With TPSS, we obtain for Ti<sub>2</sub>RuB<sub>2</sub> (P4/mbm, No. 127) an enthalpy of formation of -0.92 eV atom⁻¹.
Calculations on CuRhSiS<sub>4</sub> (Imma, No. 74) with DFT-r2SCAN yield a B<sub>0</sub> of 115 GPa.
Calculations on CuMgP4O12 (C2/c) with DFT-r2SCAN yield an effective density of states at the valence band edge at 300 K of 3.4e+20 cm^-3, an energy offset ΔE to the next same-spin valence band of 0.00 eV and a depth of the opposite-spin valence-band top below the VBM of 0.58 eV.
Calculations on AgBiW<sub>2</sub>O<sub>8</sub> (I-4, No. 82) with DFT-r2SCAN (remark: signs depend on the cell's orientation) yield a nonlinear optical coefficient d<sub>31</sub> of -4.31 pm/V and a nonlinear optical coefficient d<sub>14</sub> of 2.15 pm/V.
With PBEsol, with HSE06's band energies, we obtain for MgGeP<sub>2</sub> (I-42d, No. 122) (carriers: holes) a ρ<sub>acoustic</sub>/ρ<sub>total</sub> for holes, to the nearest 5% of 10 % and a valence-band DOS mass m*<sub>DOS</sub> based on HSE06 band energies of 0.44 m₀.
With r2SCAN+rVV10 shifted to the HSE06 gap, we obtain for Tl4Ho3PuS8 (R-3m) a n<sub>o</sub>(589 nm) of 2.56 and a refractive index along the c axis at 589 nm of 2.58.
With DFT-r2SCAN, we obtain for K<sub>4</sub>HgP<sub>2</sub> (R-3m, No. 166) (under biaxial strain of +1% in the (11-20) plane) (remark: doubtful) a directional harmonic mean hole mass ⟨1/m<sub>h</sub>*⟩⁻¹ of 2.436 m₀.
With DFT-r2SCAN, we obtain for the (111) surface of Ba2ZrPoO6 (Fm-3m) (remark: perhaps lowered by a distortion) a γ<sub>surf</sub> of 1.07 J/m².
With r2SCAN+U, we obtain for MgNiGeO<sub>4</sub> (Imma, No. 74) a second-order elastic constant C<sub>44</sub> of 109 GPa, a second-order elastic constant C<sub>55</sub> of 113 GPa and a second-order elastic constant C<sub>66</sub> of 85.3 GPa.
Calculations on HgIn<sub>2</sub>S<sub>4</sub> (Fd-3m, No. 227) with revPBE+D3 yield an enthalpy of formation of -0.54 eV atom⁻¹.
Calculations on LiZr3TaN6 (C2) with DFT-r2SCAN yield a theoretical VBM–CBM gap of 1.10 eV.
Calculations on Ca<sub>2</sub>Ag<sub>4</sub>Al<sub>5</sub> (Fmmm, No. 69) with DFT-r2SCAN yield a plasma energy of 3.54 eV, a r.m.s. Fermi speed of 6.20 ×10⁵ m/s, a ρ<sub>0</sub> × λ of 25.9 ×10⁻¹⁶ Ω m², a minimum plasma frequency of 2.94 eV, a ħω_p (max) of 3.94 eV and a ρ<sub>0λ</sub> along the best axis of 21.9 ×10⁻¹⁶ Ω m².